Computed values

crystal, method, result
Ca in a 250 nm thick Ga₂₁In₁₅N₃₆ layer doped to 3 × 10¹⁶ cm⁻³, "HSE06 with charge correction, band edges from PBE+U shifted to HSE06", trap level above the valence band edge 0.4775 eV
As dopant in GaN, VASP (HSE06 on PBE+U geometries), trap level above the valence band edge 0.5868 eV; log10(cp) -6.92 cm³/s; radiative capture coefficient for electrons 6.06 10⁻¹³ cm³/s